Calculated properties

Calculations on Sb on Sn's site in stannite Cu2CdSnSe4 [I-42m] (in the growth that favours it most) with r²SCAN with HSE06 band edges yield a formation energy with Fermi level in mid gap of 0.55 eV.

Calculations on a native zirconium interstitial in MgZrN2 [No. 166] (at the chemical potential limit most favorable to the defect) with r²SCAN with HSE06 band edges (remark: further charges may be stable) yield a formation energy with Fermi level in mid gap of 2.21 eV.

Calculations on F on O's site in Ba2CaTeO6 [Fm-3m] (in the growth that favours it most) with r²SCAN with HSE06 band edges yield a formation energy with Fermi level in mid gap of 0.95 eV.

With r²SCAN with HSE06 band edges, we obtain for a fluorine vacancy in rhombohedral gallium fluoride (at the chemical potential limit most favorable to the defect) a formation energy with Fermi level in mid gap of -0.46 eV.

With r²SCAN with HSE06 band edges, we obtain for a barium vacancy in Ba3W2O9 [No. 166] (Wyckoff 6c, x = 0, y = 0, z = 0.21, in the chemical potential limit that most favors the defect) (remark: By its imaginary polar vibration the perfect crystal would distort at 0 K, and these numbers are for the undistorted form) a formation energy with Fermi level in mid gap of 1.87 eV.

Calculations on N on O's site in Y2(CO3)3 [I213] (site 24c at 0.0 0.37 0.27, in the growth that favours it most) with r²SCAN with HSE06 band edges yield a formation energy with Fermi level in mid gap of 2.76 eV.

With r²SCAN with HSE06 band edges, we obtain for N on O's site in NaCa2IO6 [P21/c] (site 4e at 0.18 0.17 0.45, in equilibrium with the phases into which the crystal would decompose) a formation energy with Fermi level in mid gap of 5.06 eV.

With r²SCAN with HSE06 band edges, we obtain for substitutional carbon on the phosphorus site in BaSi7P10 [No. 1] (1a site (0.35, 0.43, 0.25), most favorable growth conditions for the defect) a formation energy with Fermi level in mid gap of 1.51 eV.

With r²SCAN with HSE06 band edges, we obtain for a gallium antisite on the calcium site in monoclinic calcium gallate (at (0.46, 0.24, 0.15), Wyckoff 4e, for the growth condition that minimizes the defect's E_f) (remark: further charges may be stable) a formation energy with Fermi level in mid gap of 0.51 eV.

With r²SCAN+rVV10 with HSE06 band edges, we obtain for substitutional fluorine on the tellurium site in AgCuCdSiTe4 [No. 82] (at the chemical potential limit most favorable to the defect) (remark: further charges may be stable) a formation energy with Fermi level in mid gap of 1.96 eV.

With r²SCAN+rVV10 with HSE06 band edges, we obtain for an antimony antisite on the scandium site in ScSb3Te6 [No. 166] (at the chemical potential limit most favorable to the defect) (remark: further charges may be stable; Its formation energy is below zero at every Fermi level, so either the crystal takes up this defect in bulk, or a competing phase that would limit it isn't listed) a formation energy with Fermi level in mid gap of -0.23 eV.

Calculations on N on Te's site in NiAs-type MgTe [P63/mmc] (in the growth that favours it most) with r²SCAN+rVV10 with HSE06 band edges (remark: further charges may be stable) yield a formation energy with Fermi level in mid gap of 2.11 eV.

With r²SCAN with HSE06 band edges, we obtain for substitutional carbon on the antimony site in La3Cu3Sb4 [No. 220] (at the chemical potential limit most favorable to the defect) a formation energy with Fermi level in mid gap of 4.11 eV.

With r²SCAN with HSE06 band edges, we obtain for substitutional oxygen on the fluorine site in platinum tetrafluoride [No. 43] (Wyckoff position 16b at (0.12, 0.09, 0.26), most favourable chemical potential limit for the defect) a formation energy with Fermi level in mid gap of 0.86 eV.

With r²SCAN with HSE06 band edges, we obtain for substitutional lanthanum on the calcium site in olivine-type calcium thiosilicate (Wyckoff 4c, x = 0.23, y = 0.25, z = 0.48, in the chemical potential limit that most favors the defect) (remark: further charges may be stable) a formation energy with Fermi level in mid gap of 0.36 eV.

Calculations on substitutional fluorine on the sulfur site in Cd5TeS4 [No. 119] (Wyckoff 4f, x = 0, y = 0.5, z = 0.05, most favourable chemical potentials for this defect) with r²SCAN+rVV10 with HSE06 band edges (remark: further charges may be stable) yield a formation energy with Fermi level in mid gap of 0.86 eV.